Calculated properties

* La2RhGa3 in Fmmm: DFT (r2SCAN) La 5d contribution to N(E<sub>F</sub>) in states per eV per La atom 0.66, La 4f contribution to N(E<sub>F</sub>) in states per eV per La atom 0.099, Rh 4d contribution to N(E<sub>F</sub>) in states per eV per Rh atom 0.59, Ga 4s contribution to N(E<sub>F</sub>) in states per eV per Ga atom 0.029, Ga 4p contribution to N(E<sub>F</sub>) in states per eV per Ga atom 0.54
* chalcopyrite ZnSiN<sub>2</sub>: MS0 volume per atom 10.3 A^3/atom
* PbSnSSe in C2/m: SevenNet-0 (machine-learned potential) isotropic shear modulus μ (Hill approximation) 19.32 GPa, Hill-averaged Young's modulus 51.01 GPa, isotropic Poisson ratio (VRH) 0.320, polycrystalline longitudinal sound velocity 3.327 km s⁻¹, aggregate shear-wave velocity V<sub>S</sub> 1.711 km s⁻¹, Debye temperature (elastic) 189.0 K
* Cu<sub>3</sub>SbTe<sub>4</sub> in C2/m: hybrid DFT (HSE06) (remark: doubtful: it includes the strain energy of another functional's geometry) enthalpy of formation -0.05 eV per atom
* Zn<sub>2</sub>PdO<sub>4</sub> in Imma: DFT (r2SCAN) electronic dielectric constant 6.37, ε<sub>ionic</sub> 5.73, refraction index 2.52, birefringence magnitude 0.375, below-gap reflectance 0.187, optical polarizability 11.8 Å³ per formula unit
* CoAu<sub>3</sub>Al<sub>6</sub> in P3m1, (11-20) slab, slab thickness = 6.3 Å: DFT (r2SCAN) surface energy per unit area 1.23 J/m^2
* BaMg<sub>2</sub>Si<sub>2</sub>O<sub>7</sub> in C2/c, negative charge carriers (e⁻): r2SCAN + spin-orbit coupling 300 K Seebeck coefficient when doped to 1e+18 carriers per cubic centimeter -386 μV K⁻¹, 300 K Seebeck coefficient when doped to 1e+19 carriers per cubic centimeter -197 μV K⁻¹, 300 K Seebeck coefficient when doped to 1e+20 carriers per cubic centimeter -61 μV K⁻¹
* Mg<sub>3</sub>CdGe<sub>8</sub> in R-3m: mBEEF (remark: doubtful: it includes the strain energy of another functional's geometry) mixing energy relative to MgGe<sub>2</sub> and CdGe<sub>2</sub> in the R-3m structure 8.186 meV atom⁻¹
* AgCu3Se3 in R-3: DFT (r2SCAN) hyperbolic bandwidth 0.00 eV, average interband dielectric loss factor ε″ over the 800–2500 nm band 14
* SrFePdAl<sub>5</sub> in Imm2: DFT (r2SCAN) average Bader volume per Sr atom 19.1 Å³, average Bader volume per Fe atom 29.4 Å³, average Bader volume per Pd atom 33.9 Å³, average Bader volume per Al atom 13.3 Å³
* bilayer NbOBr2: r2SCAN+rVV10 (remark: this method failed a lab check: normal stiffness) normal interface stiffness (K<sub>nn</sub>) 40.7 GPa/nm
* amorphous W–Ni–Al (52 at.% W, 37 at.% Ni and 11 at.% Al): DFT (r2SCAN) (remark: a learned potential made the glass; some cells are partly ordered; this method failed its lab check) combined electronic and vibrational thermal conductivity at 100 K 2.04 W/m·K, combined electronic and vibrational thermal conductivity at 150 K 2.91 W/m·K, combined electronic and vibrational thermal conductivity at 200 K 3.74 W/m·K, combined electronic and vibrational thermal conductivity at 250 K 4.56 W/m·K, combined electronic and vibrational thermal conductivity at 400 K 7.04 W/m·K, combined electronic and vibrational thermal conductivity at 500 K 8.71 W/m·K
* SnS/BiOBr van der Waals heterostructure: r2SCAN+rVV10 interlayer adhesion energy 13.47 meV/Å², vertical distance between the layers 3.449 Å, interface dipole (ID) 0.04 eV
* Zr<sub>3</sub>C<sub>2</sub> in P-3m1: vdW-DF2 DOS within ~0.2 eV of E<sub>F</sub> 0.573 states/eV per atom
* HfZrO<sub>4</sub> in Pc, fluorine incorporated on the oxygen sublattice next to yttrium incorporated on the hafnium sublattice, ordered alloy structure: PBE0 donor level (+/0) above E<sub>v</sub> 0.80 eV, transition level (0/2−) above E<sub>v</sub> 5.75 eV
* ScTaRu<sub>2</sub> in Pmma: DFT (r2SCAN) Sc 3d contribution to N(E<sub>F</sub>) in states per eV per Sc atom 0.13, Ta 5d contribution to N(E<sub>F</sub>) in states per eV per Ta atom 0.29, Ru 4d contribution to N(E<sub>F</sub>) in states per eV per Ru atom 0.15
* Mg<sub>2</sub>HfAl<sub>5</sub> in I4/mmm: DFT (r2SCAN) worst-axis resistivity scaling figure of merit ρ<sub>0</sub> × λ 16.1 ×10⁻¹⁶ Ω m²
* Mg4CuAg2 in R-3m: DFT (r2SCAN) bulk elastic modulus 58 GPa
* YAg in Pm-3m, (100) surface: DFT (r2SCAN) surface energy per unit area 1.28 J/m^2
* La<sub>6</sub>Sb<sub>2</sub>TeSe<sub>3</sub> in C2/m: r2SCAN+rVV10 enthalpy of formation -1.96 eV per atom
* Ca<sub>2</sub>NiPt<sub>4</sub>Sb<sub>3</sub> in P-4m2: DFT (r2SCAN) density 10.1 g/cm³
* TiVRh<sub>6</sub> in P4/mmm: DFT (r2SCAN) volume per atom 13.7 A^3/atom
* Mg<sub>2</sub>Pb<sub>5</sub>S<sub>5</sub>Se<sub>2</sub> in Cm, phosphorus incorporated on the sulfur sublattice (site 5 of 5), on 1 of 15 sublattice sites: optB88-vdW (remark: doubtful: it includes the strain energy of another functional's geometry) energy of substitution 2.53 eV
* β-Mn-type Mo<sub>3</sub>Co<sub>2</sub>N: DFT (r2SCAN) optical absorption per unit volume of a small spherical particle in water between 400 and 700 nm 9.1 μm²/μm³, optical absorption per unit volume of a small spherical particle in water between 700 and 1350 nm 3.0 μm²/μm³